First-principles data

SrBe2Ge2 in I4/mmm, no. 139 | PBEsol | total magnetic moment per formula unit: 0.00 μB